DFT results

At the GGA-PBEsol level, tetragonal Mg$_{4}$SiGe (P4/mmm, tetragonal) shows a density of 2.578 g/cm3, a mean distance to the closest neighbouring atom of 2.743 angstrom, an average distance from Si to its 8 nearest neighbors of 2.742 angstrom and an average distance from Ge to its 8 nearest neighbors of 2.750 angstrom.

According to r²SCANh, monoclinic NbPrBa$_{2}$O$_{6}$ (P2$_{1}$/c, monoclinic) has a density of 6.29 g/cm3 and a ΔE vs. competing phases of -21 meV/atom. In the lab, NbPrBa2O6 (Fm-3m) shows a density of 6.462 g/cm³.

At the r²SCAN level, TaFe2 (Fd-3m) shows a density of 12.07 g/cm3, a ΔE vs. competing phases of -6 meV/atom, a cohesive energy E$_{c}$ of 5.84 eV atom⁻¹ and a density of states at the Fermi level of 1.00 per eV per atom.

According to r²SCAN+rVV10, cubic KCsBr$_{2}$ (Fm$\bar{3}$m, cubic) has a density of 3.92 g/cm3 and a cohesive energy E$_{c}$ of 3.14 eV atom⁻¹.

At the r²SCAN+rVV10 level, rhombohedral SnLiBr$_{3}$ (R3c, rhombohedral) shows a density of 4.22 g/cm3, a ΔE vs. competing phases of 25 meV/atom and a cohesive energy E$_{c}$ of 3.08 eV atom⁻¹.

According to r²SCAN+rVV10, Cs2KLiBr4 (I-42m) has a density of 3.73 g/cm3, a ΔE vs. competing phases of 59 meV/atom and a cohesive energy E$_{c}$ of 3.15 eV atom⁻¹.

According to r²SCAN, Ruddlesden–Popper Sn$_{2}$Ba$_{3}$O$_{7}$ has a density of 6.81 g/cm3, a ΔE vs. competing phases of -1 meV/atom and a cohesive energy E$_{c}$ of 5.26 eV atom⁻¹.

According to r²SCAN, A15 PtMo$_{3}$ has a density of 12.95 g/cm3, a ΔE vs. competing phases of 70 meV/atom, a cohesive energy E$_{c}$ of 5.75 eV atom⁻¹ and a density of states at the Fermi level of 0.94 per eV per atom.

At the r²SCAN level, monoclinic Be$_{2}$CuPt (P2$_{1}$, monoclinic) shows a density of 10.50 g/cm3, a ΔE vs. competing phases of 86 meV/atom and a density of states at the Fermi level of 0.32 per eV per atom.

According to r²SCAN, Fe2Si2O7 (C2/m) has a density of 3.96 g/cm3, a ΔE vs. competing phases of 66 meV/atom and a cohesive energy E$_{c}$ of 5.85 eV atom⁻¹.

At the r²SCAN+rVV10 level, rhombohedral Zn$_{3}$Li$_{2}$NaP$_{3}$ (R3m, rhombohedral) (non-spin-polarized) shows a density of 3.86 g/cm3 and a cohesive energy E$_{c}$ of 2.73 eV atom⁻¹.

According to GGA-PBE, CaMgNi6C2 (P4/mmm) has a density of 6.24 g/cm3, a ΔE vs. competing phases of 41 meV/atom, a cohesive energy E$_{c}$ of 4.86 eV atom⁻¹ and a density of states at the Fermi level of 0.77 per eV per atom.